First-principles data

| compound | space group | functional | majority-minus-minority spin polarisation of the current [%] | lowest Drude plasma frequency in any crystal direction [eV] | intraband plasma frequency maximised over crystal directions [eV] | ρλ product [10⁻¹⁶ Ω m²] | ρλ along the best axis [10⁻¹⁶ Ω m²] | resistivity scaling figure of merit ρ_0 × λ (worst axis) [10⁻¹⁶ Ω m²] |
|---|---|---|---|---|---|---|---|---|
| Ta4Ba3O12 | Im-3m | r²SCAN | 0.00 | 3.67 | 3.67 | 22.8 | 22.8 | 22.8 |